DFT results

formula; symmetry; functional; result; measured
MgPdSn2 intermetallic; P21/m, no. 11; DFT (r2SCAN); "E_hull 90 meV per atom; cohesion energy 3.40 eV/atom; DOS at E_F 0.31 per eV per atom; unrenormalised electronic heat capacity coefficient 2.92 mJ/(mol K²); crystallographic density D_x 7.09 g/cm^3; DFT+SOC formation energy -0.318 eV/atom"; -
bismuth selenide (Bi2Se); P-3m1, no. 164; r2SCAN+rVV10; "E_hull 58 meV per atom; cohesion energy 2.78 eV/atom; DOS at E_F 0.47 per eV per atom; unrenormalised electronic heat capacity coefficient 3.33 mJ/(mol K²); crystallographic density D_x 8.87 g/cm^3; DFT+SOC formation energy -0.166 eV/atom"; -
CaIrZnGa intermetallic; Amm2, no. 38; DFT (r2SCAN); "E_hull 47 meV per atom; cohesion energy 3.91 eV/atom; DOS at E_F 0.37 per eV per atom; unrenormalised electronic heat capacity coefficient 3.48 mJ/(mol K²); crystallographic density D_x 7.99 g/cm^3; DFT+SOC formation energy -0.516 eV/atom"; -
TiPt6Cu3 intermetallic; P21/m, no. 11; DFT (r2SCAN); "E_hull 39 meV per atom; cohesion energy 5.49 eV/atom; DOS at E_F 0.53 per eV per atom; unrenormalised electronic heat capacity coefficient 12.5 mJ/(mol K²); crystallographic density D_x 16.46 g/cm^3; DFT+SOC formation energy -0.426 eV/atom"; -
YbB2C; P42/mbc; DFT (r2SCAN); "E_hull 13 meV per atom; cohesion energy 6.04 eV/atom; DOS at E_F 0.40 per eV per atom; unrenormalised electronic heat capacity coefficient 3.76 mJ/(mol K²); crystallographic density D_x 8.20 g/cm^3; DFT+SOC formation energy -0.551 eV/atom"; -
rubidium potassium barium bromide (Rb2K3BaBr6); C2/m, no. 12; r2SCAN+rVV10; "E_hull 59 meV per atom; cohesion energy 3.21 eV/atom; DOS at E_F 0.27 per eV per atom; unrenormalised electronic heat capacity coefficient 7.8 mJ/(mol K²); crystallographic density D_x 3.37 g/cm^3"; -
Er2Fe17C3; R-3m; DFT (r2SCAN); "E_hull 48 meV per atom; DOS at E_F 0.52 per eV per atom; unrenormalised electronic heat capacity coefficient 27.1 mJ/(mol K²); crystallographic density D_x 8.06 g/cm^3; net moment of the non-4f electrons 41.82 μB per formula unit"; -
MgRh2Bi2 intermetallic; Pmmn, no. 59; DFT (r2SCAN); "E_hull 92 meV per atom; cohesion energy 3.69 eV/atom; DOS at E_F 0.45 per eV per atom; unrenormalised electronic heat capacity coefficient 5.35 mJ/(mol K²); crystallographic density D_x 10.41 g/cm^3; DFT+SOC formation energy -0.199 eV/atom"; -
SrCaAuN; Cmcm; DFT (r2SCAN); "E_hull 0.0 meV per atom; cohesion energy 3.89 eV/atom; DOS at E_F 0.09 per eV per atom; unrenormalised electronic heat capacity coefficient 0.84 mJ/(mol K²); crystallographic density D_x 6.49 g/cm^3; DFT+SOC formation energy -0.855 eV/atom"; -
TiV intermetallic; P21/m, no. 11; DFT (r2SCAN); "E_hull 50 meV per atom; cohesion energy 4.64 eV/atom; DOS at E_F 1.07 per eV per atom; unrenormalised electronic heat capacity coefficient 5.02 mJ/(mol K²); crystallographic density D_x 5.17 g/cm^3"; Ti0.5V0.5 (alloy, bcc, Im-3m): Sommerfeld coefficient 10.5 mJ/(mol K²)
Hf3V8Mo intermetallic; R3m, no. 160; DFT (r2SCAN); "E_hull 63 meV per atom; cohesion energy 5.15 eV/atom; DOS at E_F 1.45 per eV per atom; unrenormalised electronic heat capacity coefficient 41.0 mJ/(mol K²); crystallographic density D_x 9.16 g/cm^3; DFT+SOC formation energy 0.014 eV/atom"; -
MnFe2PtN; P4/mmm; DFT (r2SCAN); "E_hull 42 meV per atom; cohesion energy 4.95 eV/atom; DOS at E_F 0.53 per eV per atom; unrenormalised electronic heat capacity coefficient 6.20 mJ/(mol K²); crystallographic density D_x 10.57 g/cm^3; DFT+SOC formation energy -0.334 eV/atom"; -
titanium tin oxide (Ti6Sn2O); I4/mmm, no. 139; DFT (r2SCAN); "E_hull 63 meV per atom; cohesion energy 5.04 eV/atom; DOS at E_F 0.70 per eV per atom; unrenormalised electronic heat capacity coefficient 14.94 mJ/(mol K²); crystallographic density D_x 6.16 g/cm^3; DFT+SOC formation energy -0.880 eV/atom"; -
CuAl intermetallic; Cmcm, no. 63; DFT (r2SCAN); "E_hull 54 meV per atom; cohesion energy 3.93 eV/atom; DOS at E_F 0.24 per eV per atom; unrenormalised electronic heat capacity coefficient 1.12 mJ/(mol K²); crystallographic density D_x 5.65 g/cm^3"; CuAl (body-centered orthorhombic): density 5.13 g/cm³
Sc4AlGeN2; P-6m2; DFT (r2SCAN); "E_hull 141 meV per atom; cohesion energy 5.48 eV/atom; DOS at E_F 0.43 per eV per atom; unrenormalised electronic heat capacity coefficient 8.00 mJ/(mol K²); crystallographic density D_x 4.06 g/cm^3"; -
MgGaAl3; P21/m; DFT (r2SCAN); "E_hull 112 meV per atom; cohesion energy 3.02 eV/atom; DOS at E_F 0.35 per eV per atom; unrenormalised electronic heat capacity coefficient 4.10 mJ/(mol K²); crystallographic density D_x 3.21 g/cm^3"; -
La3Pt8Sn intermetallic; R3m, no. 160; DFT (r2SCAN); "E_hull 46 meV per atom; cohesion energy 6.05 eV/atom; DOS at E_F 0.55 per eV per atom; unrenormalised electronic heat capacity coefficient 15.5 mJ/(mol K²); crystallographic density D_x 14.62 g/cm^3; DFT+SOC formation energy -0.971 eV/atom"; -
lanthanum nickel iron oxide (La4Ni3FeO12); P-1, no. 2; r2SCAN+U; "E_hull 2 meV per atom; DOS at E_F 0.13 per eV per atom; unrenormalised electronic heat capacity coefficient 6.0 mJ/(mol K²); crystallographic density D_x 7.03 g/cm^3"; -
chromium tin sulfide (Cr5SnS8); Cm, no. 8; DFT (r2SCAN); "E_hull 53 meV per atom; cohesion energy 4.08 eV/atom; DOS at E_F 0.18 per eV per atom; unrenormalised electronic heat capacity coefficient 5.9 mJ/(mol K²); crystallographic density D_x 4.05 g/cm^3; DFT+SOC formation energy -0.912 eV/atom"; -
Rh6B2P; C2/m, no. 12; DFT (r2SCAN); "E_hull 72 meV per atom; cohesion energy 5.80 eV/atom; DOS at E_F 0.37 per eV per atom; unrenormalised electronic heat capacity coefficient 7.92 mJ/(mol K²); crystallographic density D_x 9.72 g/cm^3"; -
Y3Rh2AuZn3 intermetallic; P-62m, no. 189; DFT (r2SCAN); "E_hull 19 meV per atom; cohesion energy 4.19 eV/atom; DOS at E_F 0.45 per eV per atom; unrenormalised electronic heat capacity coefficient 9.63 mJ/(mol K²); crystallographic density D_x 8.25 g/cm^3; DFT+SOC formation energy -0.739 eV/atom"; -
SrY3Fe intermetallic; Pm-3m, no. 221; DFT (r2SCAN); "E_hull 190 meV per atom; cohesion energy 3.58 eV/atom; DOS at E_F 0.74 per eV per atom; unrenormalised electronic heat capacity coefficient 8.75 mJ/(mol K²); crystallographic density D_x 4.17 g/cm^3"; -
CaPd2In7 intermetallic; I4/mmm, no. 139; DFT (r2SCAN); "E_hull 15 meV per atom; cohesion energy 3.18 eV/atom; DOS at E_F 0.31 per eV per atom; unrenormalised electronic heat capacity coefficient 7.2 mJ/(mol K²); crystallographic density D_x 7.57 g/cm^3"; -
Y3Pd2Au intermetallic; P21/m, no. 11; DFT (r2SCAN); "E_hull 0.0 meV per atom; cohesion energy 4.93 eV/atom; DOS at E_F 0.64 per eV per atom; unrenormalised electronic heat capacity coefficient 9.00 mJ/(mol K²); crystallographic density D_x 8.20 g/cm^3; DFT+SOC formation energy -0.948 eV/atom"; -
scandium tin bismuth telluride (Sc4SnBiTe2); P2/m, no. 10; r2SCAN+rVV10; "E_hull 26 meV per atom; cohesion energy 4.56 eV/atom; DOS at E_F 0.30 per eV per atom; unrenormalised electronic heat capacity coefficient 5.76 mJ/(mol K²); crystallographic density D_x 6.16 g/cm^3; DFT+SOC formation energy -1.069 eV/atom"; -
calcium bismuth antimonide (Ca8BiSb5); I-4, no. 82; r2SCAN+rVV10; "E_hull 22 meV per atom; cohesion energy 3.61 eV/atom; DOS at E_F 0.69 per eV per atom; unrenormalised electronic heat capacity coefficient 22.8 mJ/(mol K²); crystallographic density D_x 4.47 g/cm^3; DFT+SOC formation energy -1.170 eV/atom"; -
Ti3GeCN; P-3m1; DFT (r2SCAN); "E_hull 19 meV per atom; cohesion energy 6.28 eV/atom; DOS at E_F 0.34 per eV per atom; unrenormalised electronic heat capacity coefficient 4.80 mJ/(mol K²); crystallographic density D_x 5.62 g/cm^3"; -
zirconium tantalum germanide (Zr2TaGe2); P4/mbm, no. 127; DFT (r2SCAN); "E_hull 19 meV per atom; cohesion energy 6.21 eV/atom; DOS at E_F 0.35 per eV per atom; unrenormalised electronic heat capacity coefficient 4.20 mJ/(mol K²); crystallographic density D_x 9.20 g/cm^3; DFT+SOC formation energy -0.789 eV/atom"; -
ZrMnGa5 intermetallic; P4/mmm, no. 123; DFT (r2SCAN); "E_hull 33 meV per atom; cohesion energy 3.65 eV/atom; DOS at E_F 0.27 per eV per atom; unrenormalised electronic heat capacity coefficient 4.48 mJ/(mol K²); crystallographic density D_x 7.06 g/cm^3"; -
LaHfNi10 intermetallic; Pmmm, no. 47; DFT (r2SCAN); "E_hull 38 meV per atom; cohesion energy 4.98 eV/atom; DOS at E_F 0.71 per eV per atom; unrenormalised electronic heat capacity coefficient 20.2 mJ/(mol K²); crystallographic density D_x 9.50 g/cm^3; DFT+SOC formation energy -0.246 eV/atom"; -
cobalt palladium oxide (Co2Pd2O7); Fd-3m, no. 227; r2SCAN+U; "E_hull 136 meV per atom; DOS at E_F 0.33 per eV per atom; unrenormalised electronic heat capacity coefficient 8.5 mJ/(mol K²); crystallographic density D_x 6.60 g/cm^3"; -
titanium zinc germanide (Ti4ZnGe7); I-4m2, no. 119; DFT (r2SCAN); "E_hull 31 meV per atom; cohesion energy 4.36 eV/atom; DOS at E_F 0.37 per eV per atom; unrenormalised electronic heat capacity coefficient 10.3 mJ/(mol K²); crystallographic density D_x 6.67 g/cm^3"; -